Simulation summary

| formula | space group | case | method | longest distance from Zn to its first shell of neighbours [Å] | strain normal to the (001) plane [%] |
|---|---|---|---|---|---|
| RhPt2Zn | Cmmm | -3% biaxial strain in the (001) plane | r2SCAN | 2.831 | 3.257 |